formula  space group  functional  remark  result
W₂Nb₂S₇Se  P3m1  PBE+D3(BJ)  -  cell volume (12 atoms) 219.3 Å³
chalcopyrite copper gallium telluride  I-42d  PBEsol  -  cell volume (16 atoms) 429.0 Å³; volume per atom 26.81 Å³
Ru₄MnSr₁₀O₂₀  I4/mmm  r2SCAN  -  cell volume 950.6 Å³; number of formula units Z 2
Be2Sc2Al4O11  C2/c  r2SCAN  -  cell volume (76 atoms) 716.7 Å³; volume per atom 9.430 Å³
MoAu₂O₄  I4₁/amd  HSE06  -  cell volume 653.0 Å³; number of atoms in the cell 28
BiBaO₂I  Cmcm  r2SCAN+rVV10  -  cell volume (Z = 4) 496.2 Å³
Co₁₀SiGe  Imm2  N12  -  cell volume (24 atoms) 253.7 Å³; volume per atom 10.57 Å³
Li₅SbSe₄  Immm  r2SCAN  -  cell volume (Z = 2) 425.6 Å³
VTi₂O₆  C2/m  r2SCAN+rVV10  -  cell volume (Z = 4) 402.1 Å³
full-Heusler SnRu₂Zr  -  MS-B86bl  -  cell volume 265.5 Å³; number of formula units Z 4
Mn8O  Fm-3m  PBEsol  doubtful  cell volume 364.3 Å³; number of formula units Z 4; volume per atom 10.12 Å³
MoW  Amm2  PBEsol  -  cell volume (16 atoms) 248.2 Å³
tin carbide (SnC)  R3m  r2SCANh  -  cell volume (hexagonal axes) 2770 Å³; number of atoms in the cell 174; volume per atom 15.92 Å³
MoWCSi  P3m1  PET-OMat-S (machine-learned potential)  -  cell volume 50.47 Å³; number of formula units Z 1
NiAs-type IrSn  P63/mmc  PBEsol  -  cell volume (Z = 2) 76.76 Å³; volume per atom 19.19 Å³
RhBiSe  P2₁3  r2SCAN+rVV10  -  cell volume (12 atoms) 251.5 Å³